LaBi3Mn8O20 (Pm) by r²SCAN+U -> avg. Bader vol. (La) 17.3 Å³, avg. Bader vol. (Bi) 16.5 Å³, avg. Bader vol. (Mn) 7.9 Å³, avg. Bader vol. (O) 12.3 Å³
CuAgIn4 (P4/mmm) by HSEsol -> bulk modulus B 67 GPa
2D heterostructure In2Se3-tet/arsenene by r²SCAN+rVV10 with HSE06 band edges -> conduction band offset of In2Se3-tet with respect to arsenene -0.397 eV
LiSr2PtN2 (Pmmm) by r²SCAN -> ε2^inter(3 eV) 6.1, ε2^inter(5 eV) 3.4